First-principles data

crystal & space group & system & functional & remark & result \\
\hline
ordered YSb$_{0.5}$As$_{0.5}$ & P4/mmm, No. 123 & - & PBEsol & - & volume 26 Å³/atom \\
Ti2SSeTe2 & P3m1 & -1.2% (0001) biaxial strain & LDA & - & volume 22 Å³/atom \\
Sn2GeS4 & P21/c & - & r²SCAN+rVV10 & - & elastic constant (C11) 38.4 GPa; elastic constant (C12) 12.1 GPa; elastic constant (C13) 11.9 GPa; elastic constant (C22) 32.8 GPa; elastic constant (C23) 15.6 GPa; elastic constant (C33) 46.2 GPa \\
Cu$_{3}$FeS$_{4}$(101) slab & I$\bar{4}$2m, No. 121 & terminated by half a layer of Cu over S, Cu, S and Fe & r2SCAN & - & work function 5.9 eV \\
Zr5O2N5 & Cm & - & r2SCAN & - & nearest neighbours (Zr–N) 2.06 Å; nearest neighbours (Zr–O) 2.12 Å \\
Y8Ag2Zn & C2/m & - & r2SCAN & - & electrons per atom (filled shells, Y 4d) 2.1; band centre from the Fermi level (filled shells, Y 4d) -1.10 eV; electrons per atom (filled shells, Ag 4d) 9.7; band centre from the Fermi level (filled shells, Ag 4d) -5.23 eV; electrons per atom (filled shells, Zn 3d) 9.9; band centre from the Fermi level (filled shells, Zn 3d) -7.04 eV \\
Sr$_{2}$Pd$_{2}$Sn & C2/c, No. 15 & - & r2SCAN & - & electrons per atom (filled shells, Pd 4d) 9.5; band centre from the Fermi level (filled shells, Pd 4d) -2.94 eV; electrons per atom (filled shells, Sn 5s) 1.6; band centre from the Fermi level (filled shells, Sn 5s) -7.43 eV; electrons per atom (filled shells, Sn 5p) 3.4; band centre from the Fermi level (filled shells, Sn 5p) -2.40 eV \\
HfTiCu & I4mm, No. 107 & - & r2SCAN & without LO-TO splitting & highest zone-center phonon 246 cm-1 \\
FrBrCl & C2/m, No. 12 & at 1 GPa & r2SCAN & - & volume 40 Å³/atom \\
SrGdCrO4 & I4mm & - & r²SCAN+U shifted to the HSE06 gap & - & refractive index at long wavelengths 2.06; electronic permittivity 4.26; refractive index at 589 nm 2.11; birefringence at long wavelengths 0.043; birefringence at 589 nm 0.044; Abbe number 35 \\
Mg$_{14}$CuGa & P$\bar{6}$m2, No. 187 & - & r2SCAN & - & plasma frequency 5.07 eV; rms Fermi velocity 8.06 ×10⁵ m/s; resistivity times mean free path 16.6 ×10⁻¹⁶ Ω m²; lowest plasma frequency 5.03 eV; highest plasma frequency 5.14 eV; resistivity times mean free path along best axis 16.5 ×10⁻¹⁶ Ω m² \\
glaserite-type K$_{3}$HoV$_{2}$O$_{8}$ & - & - & r2SCAN & - & shear modulus 26.7 GPa; Young's modulus 68.0 GPa; Poisson ratio 0.27; density 3.75 g/cm³; hydrostatic bulk modulus 48.6 GPa; universal anisotropy index 2.0 \\
CaBi$_{2}$O$_{6}$ & P$\bar{3}$1m, No. 162 & at 600 K & r2SCAN & - & lattice thermal conductivity 3.3 W/(m K); isotopically pure lattice thermal conductivity 3.3 W/(m K); lattice thermal conductivity in 100 nm grains 2.6 W/(m K); lattice thermal diffusivity 1.2 mm²/s; isochoric heat capacity 2.64 MJ/(m³ K); heat capacity weighted anharmonic linewidth percent of frequency 3.4 \\
KY3F10 & Fm-3m & - & r2SCAN & - & mean on site force constant (K) 27 N/m; mean on site force constant (Y) 278 N/m; mean on site force constant (F) 103 N/m \\
In$_{2}$Ga$_{3}$P$_{3}$S$_{3}$ & Pmm2, No. 25 & - & SCAN+rVV10 & - & calculated smallest direct gap 1.466 eV \\
CrPdP & P-62m & - & r²SCAN + SOC & - & orbital moments (spins along c, Pd) 0.008 μB \\